Calculated properties

With AFQMC, we obtain for LiZnBN2 (I-4m2) an energy of cohesion of 4.443 eV/atom.
Calculations on BaZn (Cmcm, No. 63) with r2SCAN meta-GGA yield an energy of cohesion of 1.94 eV/atom and a ρ of 4.83 g/cm³.
Calculations on La$_{4}$Au$_{3}$Al (Pmm2, No. 25) with r2SCAN meta-GGA yield an energy of cohesion of 4.44 eV/atom, a ρ of 8.66 g/cm³ and a formation energy with SOC of -0.764 eV/atom.
Calculations on Ba$_{8}$Rh$_{2}$F (C2/m, No. 12) with r2SCAN+rVV10 yield an energy of cohesion of 3.41 eV/atom and a ρ of 4.44 g/cm³.